Calculated properties

TaO(PO4) (P4/n), at 300 K / DFT (r2SCAN) / phonon thermal conductivity in the a direction inside one 100 nm grain: 8.0 W/m-K / phonon thermal conductivity in the b direction inside one 100 nm grain: 8.0 W/m-K / grain-interior phonon thermal conductivity parallel to c at 100 nm grain size: 6.5 W/m-K
monoclinic arsenic dioxide (AsO2) (C2/c) / DFT (r2SCAN) / electron effective mass m*: 1.00 m_0